Computed values

| compound | space group | method | result |
|---|---|---|---|
| Ag<sub>2</sub>PtF<sub>6</sub> | R-3 | r2SCAN+rVV10 | exfoliation energy 26.8 meV/Å²; exfoliation energy 94 meV/atom; layer ionisation energy 7.47 eV; layer electron affinity 4.76 eV |
| La<sub>2</sub>Bi<sub>7</sub>O<sub>14</sub> | P1 | r2SCAN+rVV10 | exfoliation energy 23.9 meV/Å²; exfoliation energy 45 meV/atom; layer step in vacuum level 0.31 eV |
| BiScTe<sub>3</sub> | R3m | vdW-DF-cx | exfoliation energy 27.0 meV/Å² |
| ScOCl | Pmmn | r2SCAN+rVV10 | exfoliation energy 12.8 meV/Å²; exfoliation energy 29 meV/atom; layer ionisation energy 8.71 eV; layer electron affinity 3.88 eV |
| Ag2HfCl6 | P-31m | r2SCAN+rVV10 | exfoliation energy 11.5 meV/Å²; exfoliation energy 49 meV/atom; exfoliation energy from a better stacking 12.3 meV/Å² |
| PtTe<sub>2</sub> | P-3m1 | r2SCAN+rVV10 | exfoliation energy 26.54 meV/Å² |